At the PET-OMat-S (machine-learned potential) level, Y2IrSi in Amm2 (+2% uniaxial strain along [001]) shows an E(ε) − E(0) of 1.852 meV per atom and a uniaxial stress (+ tensile, − compressive) of 1.362 GPa. At the bond-order (force field) level, SC16 GaAs ([110] axis strained uniaxially by +2%) shows an E(ε) − E(0) of -46.62 meV per atom and a uniaxial stress (+ tensile, − compressive) of 3.340 GPa. At the PET-OMAD-S+D3(BJ) (machine-learned potential) level, orthorhombic HgF2 in Pnma ([100] axis strained uniaxially by +3%) shows an E(ε) − E(0) of 2.037 meV per atom and a uniaxial stress (+ tensile, − compressive) of 1.624 GPa. According to EAM (force field), tetragonal Al2Co3W in P4/mmm (under biaxial strain of -1.5% in the (001) plane) (remark: doubtful: it relaxed to a cell whose proportions differ from the given one's by over 8%) has an E(ε) − E(0) of 0.924 meV per atom and an average in-plane stress (tensile positive) of -0.731 GPa.